monoclinic LiH₂PO₂ in C2/m, no. 12; HSE06; calculated band gap: 6.7 eV
monoclinic Tl₃AsCl₆ in P2₁/c, no. 14; r2SCAN+rVV10; volume: 29 Å³ per atom
orthorhombic AlIrSc in Pnma, no. 62; r²SCAN; permittivity at 633 nm (ε1): 6.0; permittivity at 633 nm (ε2): 21
Y0.5Bi0.5Sc0.75In0.25O3/LaAl0.5In0.5O3 on Y0.5Bi0.5Sc0.75In0.25O3(001); a dielectric-dependent hybrid + spin-orbit coupling (remark: this method failed a lab check: barrier for electrons); electron barrier from the first layer into the second: 1.168 eV
AgI(100) [F4̄3m]/CdTe(100) [F4̄3m], coincidence cell 2; HSE06 (remark: not checked against measurements); valence offset (film less substrate): 0.12 eV; conduction offset (film less substrate): 1.09 eV
K2Pt3PuO12 in R-3m; r²SCAN; volume: 15 Å³ per atom
Al₀.₅N₀.₅ glass, Si-for-Al substitution; HSE06 (remark: this method failed its lab check in oxides; a learned potential made the glass); standard deviation over sites of the transition level above valence band (0/-1): 0.39 eV; standard deviation over sites of the transition level above valence band (+1/-1): 0.21 eV
orthorhombic MoTa₂Ti in Immm, no. 71; r²SCAN; density: 12.28 g/cm³; energy above competing phases: 51 meV/atom; cohesive energy: 6.59 eV/atom; states at Fermi level: 1.01 per eV per atom